Compound, Functional, Remark, ρ (insulator) [g/cm³], Optical permittivity of the dielectric
film of amorphous B0.6Hf0.4O1.7 on GaN, r²SCAN, a learned potential made the glass, 4.866, 2.815
amorphous La0.6Zn0.4O1.3 on GaN, r²SCAN, a learned potential made the glass, 5.912, 4.109
film of amorphous GeO1.71N0.19 on Si, r²SCAN, a learned potential made the glass; this method failed its lab check, 3.730, 2.779
film of amorphous La0.9Lu0.1O1.5 on GaN, r²SCAN, a learned potential made the glass, 6.270, 4.100